First-principles data

Calculations on a F-for-O substitution (F_O) in Ruddlesden-Popper SrLa2Al2O7 [I4/mmm] (2b position, fractional coordinates 0, 0, 0.5, optimal growth conditions for forming the defect) with r2SCAN with HSE06 band edges (remark: further charges may be stable) yield a defect formation enthalpy with the Fermi energy at midgap of -1.09 eV.